With r2SCAN, we obtain for Li6Zr4S11 (space group P-1) a total magnetic moment of 0.00 μB per formula unit.
With r2SCAN+rVV10, we obtain for kyawthuite (BiSbO4) a total magnetic moment of 0.00 μB per formula unit.
Calculations on Cu4Mn2SiGeS8 (space group Pm) with PBE (remark: another spin order may be lower) yield a total magnetic moment of 10.00 μB per formula unit.
Calculations on As1 Bi1 Fe4 (space group No. 74) with vdW-DF2 (remark: another spin order may be lower) yield a total magnetic moment of 9.97 μB per formula unit.
With HSE06, we obtain for Bi1 O3 Tm1 (space group No. 161) (remark: 4f moments left out) a total magnetic moment of 0.00 μB per formula unit.
Calculations on Co1 Ge1 Zr1 (space group No. 62) with r2SCAN+rVV10 yield a total magnetic moment of 0.00 μB per formula unit.
Calculations on Ba24 La1 O25 (space group No. 87) with SCAN yield a total magnetic moment of 0.00 μB per formula unit.
With SCAN, we obtain for InVAs2I2 (space group Cm) (remark: another spin order may be lower) a total magnetic moment of 0.99 μB per formula unit.